- Y3HfSb5 (P63/mcm): r²SCAN+rVV10 ε″ (interband, 0.5 eV) 24, ε″ (interband, 0.75 eV) 17, ε″ (interband, 1 eV) 19, ε″ (interband, 1.25 eV) 20, ε″ (interband, 1.5 eV) 22, ε″ (interband, 2 eV) 25
- CaAg6Ga4 (P-6m2): r2SCAN meta-GGA ε″ (interband, 0.5 eV) 103, ε″ (interband, 0.75 eV) 71, ε″ (interband, 1 eV) 46, ε″ (interband, 1.25 eV) 32, ε″ (interband, 1.5 eV) 18, ε″ (interband, 2 eV) 13
- LaIr3Al2 (P6/mmm): r2SCAN meta-GGA ε″ (interband, 0.5 eV) 43, ε″ (interband, 0.75 eV) 45, ε″ (interband, 1 eV) 37, ε″ (interband, 1.25 eV) 33, ε″ (interband, 1.5 eV) 21, ε″ (interband, 2 eV) 13
- Ca2RuSn3 (P63/mmc): r2SCAN meta-GGA ε″ (interband, 0.5 eV) 6.8, ε″ (interband, 0.75 eV) 10, ε″ (interband, 1 eV) 17, ε″ (interband, 1.25 eV) 27, ε″ (interband, 1.5 eV) 35, ε″ (interband, 2 eV) 30
- cubic Laves phase CaPt2: r2SCAN meta-GGA ε″ (interband, 0.5 eV) 61, ε″ (interband, 0.75 eV) 31, ε″ (interband, 1 eV) 24, ε″ (interband, 1.25 eV) 32, ε″ (interband, 1.5 eV) 29, ε″ (interband, 2 eV) 16
- Nb5Rh (Cmmm): r2SCAN meta-GGA ε″ (interband, 3 eV) 16, ε″ (interband, 5 eV) 15
- ordered Sr0.5Ca0.5SbAs (Pm): r²SCAN+rVV10 ε″ (interband, 0.5 eV) 51, ε″ (interband, 0.75 eV) 32, ε″ (interband, 1 eV) 31, ε″ (interband, 1.25 eV) 28, ε″ (interband, 1.5 eV) 30, ε″ (interband, 2 eV) 13
- YSc2S (R3m): r2SCAN meta-GGA ε″ (interband, 3 eV) 7.3, ε″ (interband, 5 eV) 4.8
- LaMgPd2P2 (P-3m1): r2SCAN meta-GGA ε″ (interband, 3 eV) 9.5, ε″ (interband, 5 eV) 8.2
- CaCu2GaGe (Imm2): r2SCAN meta-GGA ε″ (interband, 3 eV) 13, ε″ (interband, 5 eV) 6.6
- La2RhGa8 (P4/mmm): r2SCAN meta-GGA ε″ (interband, 3 eV) 10, ε″ (interband, 5 eV) 8.2
- PtZn2Ga (P63/mmc): r2SCAN meta-GGA ε″ (interband, 3 eV) 18, ε″ (interband, 5 eV) 6.0
- Cu2InGeTe4 (I-42m): r²SCAN+rVV10 ε″ (interband, 0.5 eV) 0.19, ε″ (interband, 0.75 eV) 4.7, ε″ (interband, 1 eV) 11, ε″ (interband, 1.25 eV) 9.0, ε″ (interband, 1.5 eV) 5.8, ε″ (interband, 2 eV) 7.2
- TaIrZn (Cmcm): r2SCAN meta-GGA ε″ (interband, 0.5 eV) 25, ε″ (interband, 0.75 eV) 23, ε″ (interband, 1 eV) 28, ε″ (interband, 1.25 eV) 22, ε″ (interband, 1.5 eV) 20, ε″ (interband, 2 eV) 19
- TmAu (Cmcm): r2SCAN meta-GGA ε″ (interband, 3 eV) 4.0, ε″ (interband, 5 eV) 6.1
- YCu2GaAl (Imm2): r2SCAN meta-GGA ε″ (interband, 0.5 eV) 48, ε″ (interband, 0.75 eV) 39, ε″ (interband, 1 eV) 30, ε″ (interband, 1.25 eV) 22, ε″ (interband, 1.5 eV) 16, ε″ (interband, 2 eV) 7.7